Computed values

Formula; Space group; Functional; Result
HfO2; Pbcn; HSE06 hybrid DFT; conventional cell volume (Z = 4) 145.0 Å³
IrNi3GdB; C222, orthorhombic; r2SCAN meta-GGA; "conventional cell volume (Z = 4) 315.8 Å³; volume per atom 13.16 Å³"
Mg7SeTe6; R-3m, rhombohedral; DFT (PBE); conventional cell volume (hexagonal axes, 42 atoms) 1083 Å³
PN2Cl5; P1, triclinic; HSE06+D3(BJ); "conventional cell volume (8 atoms) 217.1 Å³; volume per atom 27.14 Å³"
Ca2K3SbO6; C2/m, monoclinic; r2SCAN meta-GGA; conventional cell volume (Z = 2) 362.6 Å³
MgSrO4; P21/c, monoclinic; DFT (PBEsol); "conventional cell volume 142.5 Å³; number of formula units Z 2"
AlCuYb; P-62m, hexagonal; r2SCAN meta-GGA; "conventional cell volume 168.2 Å³; number of formula units Z 3"
Ni13Co16; I-43m, cubic; r2SCAN meta-GGA; "conventional cell volume 628.1 Å³; number of formula units Z 2"
magnesium metastannate; Amm2, orthorhombic; HSE06 hybrid DFT; "conventional cell volume 166.8 Å³; number of formula units Z 2"
TaLaCs4P4; I222, orthorhombic; r2SCAN meta-GGA; "conventional cell volume 801.8 Å³; number of formula units Z 2; volume per atom 40.09 Å³"
CaLiCsF4; P4/mmm, tetragonal; PET-OMat-S (machine-learned potential); "conventional cell volume 148.9 Å³; number of formula units Z 1"
NiLu2O4; Pnma, orthorhombic; r²SCAN+U; "conventional cell volume 325.9 Å³; number of atoms in the cell 28"